Calculated properties

1. WMoS₂Se₂ [Cm], freestanding sheet, 1L nanosheet: MACE-MPA-0+D3(BJ) (machine-learned potential) cleaving energy 0.5 J m-2